r²SCAN gives beta-sodium gallate (remark: signs depend on the cell's orientation) a piezo coefficient d15 of -12.6 pC/N, a piezo coefficient d24 of -6.4 pC/N, a piezo coefficient d31 of 2.3 pC/N, a piezo coefficient d32 of -13.9 pC/N and a piezo coefficient d33 of 16.4 pC/N. r²SCAN predicts that ferroelectric sodium nitrite (remark: signs depend on the cell's orientation) has a piezo coefficient d15 of 21.9 pC/N, a piezo coefficient d24 of -8.8 pC/N, a piezo coefficient d31 of 1.6 pC/N, a piezo coefficient d32 of 1.1 pC/N and a piezo coefficient d33 of -0.8 pC/N. r²SCAN+U and HSE06 gives triclinic Mg2MnTaO6 (magnesium manganese tantalum oxide) (P1) (remark: signs depend on the cell's orientation) a piezo coefficient d11 of 0.4 pC/N, a piezo coefficient d12 of 0.0 pC/N, a piezo coefficient d13 of -1.1 pC/N, a piezo coefficient d14 of 3.5 pC/N, a piezo coefficient d15 of -1.5 pC/N and a piezo coefficient d16 of -1.8 pC/N. r²SCAN+rVV10 and r²SCAN gives monoclinic BaB2Se4 (Cc) (remark: signs depend on the cell's orientation) a piezo coefficient d31 of 3.5 pC/N, a piezo coefficient d32 of -9.3 pC/N, a piezo coefficient d33 of 13.1 pC/N and a piezo coefficient d35 of 20.5 pC/N.